Computed values

delafossite ScAgO2 was studied in r2SCAN, where its unit-cell volume (hexagonal axes) equals 165.4 Å³, its number of atoms in the cell equals 12 and its volume per atom equals 13.78 Å³. Within SG4, tetragonal scandium aluminum nitride Sc5Al3N8 in P4mm, tetragonal is found to have a unit cell volume of 163.7 Å³ and a number of formula units Z of 1. tetragonal Ga2S2Te in I4_1md, tetragonal was studied in LDA, where its unit cell volume (Z = 4) equals 487.3 Å³ and its volume per atom equals 24.37 Å³. hexagonal intermetallic LiCaPb in P-6m2, hexagonal was studied in r2SCAN, where its cell volume (9 atoms) equals 231.9 Å³. Within rev-vdW-DF2, tetragonal Ta4SeS in P4mm, tetragonal is found to have a cell volume of 107.4 Å³ and a number of formula units Z of 1. trigonal tantalum niobium molybdenum phosphide TaNbMo2P4 in P3m1, trigonal was studied in PBEsol, where its volume of the conventional unit cell equals 120.0 Å³ and its number of formula units Z equals 1. cubic scandium gallium oxide Sc6Ga2O in Fm-3m, cubic was studied in r2SCAN, where its conventional cell volume equals 667.8 Å³ and its number of formula units Z equals 4. hexagonal intermetallic SrAuBi in P-6m2, hexagonal was studied in PBEsol, where its volume of the unit cell equals 89.02 Å³ and its number of formula units Z equals 1. trigonal chromium niobium hafnium nitride CrNbHfN3 in P3m1, trigonal was studied in PET-OMat-S (machine-learned potential) (remark: not the ground state), where its conventional cell volume equals 63.05 Å³ and its number of atoms in the cell equals 6. Within PET-OMAD-S (machine-learned potential), monoclinic intermetallic AlGa in Cm, monoclinic is found to have a volume of the conventional unit cell of 522.9 Å³ and a number of formula units Z of 12. trigonal Hf2V2S7Se in P3m1, trigonal was studied in PBE+D3(BJ), where its conventional cell volume equals 232.1 Å³ and its number of atoms in the cell equals 12. Within HSE06, trigonal strontium niobium oxide Sr5Nb4O15 in P-3c1, trigonal is found to have a unit cell volume (48 atoms) of 636.5 Å³ and a volume per atom of 13.26 Å³. Within HSEsol, tetragonal intermetallic Mn3CoSn8 in P422, tetragonal is found to have a unit cell volume of 249.9 Å³ and a number of atoms in the cell of 12. monoclinic silver zinc gallium selenide AgZn2GaSe4 in Cm, monoclinic was studied in r²SCAN+rVV10, where its unit cell volume (16 atoms) equals 376.2 Å³. tetragonal rubidium zirconium sulfide RbZr4S8 in I4/m, tetragonal was studied in r²SCAN+rVV10, where its conventional cell volume equals 625.6 Å³, its number of formula units Z equals 2 and its volume per atom equals 24.06 Å³. Within PET-MAD-S 1.6 (machine-learned potential), wurtsalt ZrZnN2 is found to have a cell volume V of 48.94 Å³ and a number of atoms in the cell of 4. PtAlSi in F-43m was studied in r2SCAN, where its volume of the conventional unit cell equals 195.0 Å³ and its number of formula units Z equals 4. Pt2CoRu5Al8 in I4/mmm was studied in PBEsol, where its volume of the unit cell (Z = 2) equals 421.8 Å³. MgNb4N4 in R-3m was studied in r2SCAN, where its cell volume (hexagonal axes) equals 310.0 Å³ and its number of atoms in the cell equals 27. Within SevenNet-l3i5 (machine-learned potential), tetragonal barium yttrium silver oxide Ba2YAg3O6 in P4/mmm, tetragonal is found to have a volume of the unit cell (Z = 1) of 212.0 Å³. rhombohedral indium gallium selenide InGaSe2 in R3m, rhombohedral was studied in r²SCAN+rVV10, where its cell volume V (hexagonal axes) equals 323.0 Å³ and its number of formula units Z equals 3. Within PBEsol, Y2ScNb in Pmm2 is found to have a volume of the conventional unit cell of 99.05 Å³ and a number of formula units Z of 1. monoclinic tellurium in C2/m, monoclinic was studied in PBEsol, where its volume of the conventional unit cell (6 atoms) equals 186.4 Å³ and its volume per atom equals 31.06 Å³. BaSbO3 in C2/m was studied in PBEsol, where its unit cell volume (20 atoms) equals 301.6 Å³.